Formula & Symmetry & Case & Functional & Remark & Result \\
\hline
LaAg2SnSe4 & P2/m & - & r²SCAN+rVV10 & - & total DOS at the Fermi energy calculated with SOC 0.19 per eV per atom \\
Y(NO$_3$)$_3$ & #14 & holes & r²SCAN with spin–orbit coupling & The holes are so heavy that they may hop rather than move in bands, which the calculation assumes & highest power factor normalised by the relaxation time at 300 K 5.4 ×10¹⁰ W/(m K² s); highest power factor normalised by the relaxation time at 600 K 5.9 ×10¹⁰ W/(m K² s); highest power factor normalised by the relaxation time at 900 K 5.5 ×10¹⁰ W/(m K² s) \\
ZrIr$_3$(111) (Pm$\bar{3}$m)/Te$_2$O$_5$(001) (P2$_1$) interface & - & - & r²SCAN+rVV10 with HSE06 band edges & this method failed a lab check: a barrier's change between two metals on one substrate & Schottky barrier Φ$_n$ 0.62 eV; Schottky barrier Φ$_p$ 2.71 eV \\
Ca$_5$Sb$_3$ & #193 & - & r²SCAN+rVV10 & may be too low, without LO-TO splitting & highest phonon frequency ω$_{max}$ 249 cm^-1 \\
hexagonal BaBr$_2$ & #189 & +3% [1$\bar{1}$00] uniaxial strain & DFT-PBEsol & - & static dielectric constant κ 12.4 \\
Sr2CrN3 & P-1 & at 300 K & DFT-r2SCAN & - & phonon frequency below which 50% of the heat is carried 55 cm^-1; phonon frequency below which 90% of the heat is carried 163 cm^-1 \\
InGaS$_3$ & #36 & - & r²SCAN+rVV10 and r²SCAN & - & max. longitudinal piezo coefficient e 0.24 C/m2; absolute value of the hydrostatic piezoelectric modulus d$_h$ 0.7 pC/N; maximum piezoelectric coupling k² for the thickness mode 0.4 %; thin-film piezo coefficient e31f (max.) 0.20 C/m2; highest figure of merit for piezoelectric energy harvesting 0.5 GPa \\
LaCu$_2$BiO$_2$Se$_2$ & #99 & - & DFT-PBEsol & doubtful: the gap is so narrow that the bands may be inverted & hole effective mass (harmonic mean over directions) 0.977 m₀ \\
DyCo6Ge6 & P6/mmm & - & DFT-r2SCAN & - & reflectance at a wavelength of 450 nm 47 %; reflectance at a wavelength of 550 nm 47 %; reflectance at a wavelength of 633 nm 46 %; reflectance at a wavelength of 650 nm 46 % \\
K$_3$CuCl$_5$ & #97 & - & r²SCAN+U+rVV10 & - & Cu-site V$_{zz}$ -18.3 ×10²¹ V/m²; EFG asymmetry (Cu) 0.05; magnitude of the Cu quadrupole coupling constant 97.1 MHz; highest NQR transition frequency for Cu 48.6 MHz \\
NiPd$_2$As$_2$ & #72 & - & DFT-r2SCAN & - & ε$_1$ at 633 nm -4.3; optical dielectric constant (imaginary part, 633 nm) 24 \\
BaSr5In6 & Cmmm & - & DFT-r2SCAN & - & atomic volume 34.3 Å3/atom \\
Y$_2$Au$_4$Zn$_5$ & #69 & - & DFT-r2SCAN & - & unscreened free-carrier plasma energy ħω_p 2.82 eV; unscreened plasma energy (minimum over polarisation directions) 2.33 eV; lowest plasmon energy ħω_pl 11.34 eV; −ε$_1$/ε$_2$ at 633 nm 0.52; solar absorptance of an opaque sample 37 %; visible transmittance T$_{vis}$ at a film thickness of 10 nm 26 % \\
PdCu5Ga2 & Pbam & - & DFT-r2SCAN & - & interband imaginary permittivity ε″ at 3 eV 7.6; interband imaginary permittivity ε″ at 5 eV 7.0 \\
La$_4$Al$_2$O$_9$ & #14 & Al vacancy defect, Wyck. 4e, frac. coords 0.15 0.19 0.62, defect's lowest-energy growth limit & r²SCAN with HSE06 band edges & - & E$_f$(q = -3, E$_F$ = E$_{VBM}$) 10.65 eV \\
a-Si$_{33.8}$Ti$_{2.5}$O$_{45.9}$N$_{17.8}$ & - & - & DFT-r2SCAN & a learned potential made the glass & form. energy -2.318 eV/atom \\
La$_7$Sb & #225 & - & DFT-r2SCAN & - & ε$_1$ at 633 nm -15; optical dielectric constant (imaginary part, 633 nm) 18 \\
AgCuZnSiSe4 & I-4 & - & PET-OMat-S (machine-learned potential) & - & lowest Γ-point phonon frequency excluding acoustic modes (imaginary reported as negative) 41.07 cm^-1 \\
AgV$_4$S$_8$ & #6 & - & DFT-HSE06 & - & theoretical electronic band gap 0.00 eV \\
β-Al$_{1.5}$Ga$_{0.5}$O$_3$/β-Al$_{0.75}$Ga$_{1.25}$O$_3$ grown on β-Al$_{1.5}$Ga$_{0.5}$O$_3$(010) & - & - & a dielectric-dependent hybrid with spin–orbit coupling & - & conduction band offset E$_c$(β-Al$_{0.75}$Ga$_{1.25}$O$_3$) − E$_c$(β-Al$_{1.5}$Ga$_{0.5}$O$_3$) -0.759 eV; theoretical E$_g$(β-Al$_{1.5}$Ga$_{0.5}$O$_3$) 7.064 eV; theoretical E$_g$(β-Al$_{0.75}$Ga$_{1.25}$O$_3$) 6.154 eV \\
CuIn2F8 & C2/m & - & DFT-r2SCAN & - & magnetic moment per atom 0.00 μ_B/atom \\
Ca2As & I4/mmm & - & r²SCAN+rVV10 & - & ε$_1$ at 633 nm 8.0; optical dielectric constant (imaginary part, 633 nm) 5.1 \\
Mg5ZnO6 & C2/m & interstitial O, in the growth that favours it most & r²SCAN with HSE06 band edges & further charges may be stable & E$_f$(q = +1, E$_F$ = E$_{VBM}$) 2.78 eV; E$_f$(q = 0, E$_F$ = E$_{VBM}$) 3.63 eV; E$_f$(q = -1, E$_F$ = E$_{VBM}$) 8.07 eV; E$_f$(q = -2, E$_F$ = E$_{VBM}$) 12.41 eV \\
Rb$_8$IBr$_4$Cl$_3$ & #166 & - & r²SCAN+rVV10 & - & conduction-band effective mass 0.40 m₀ \\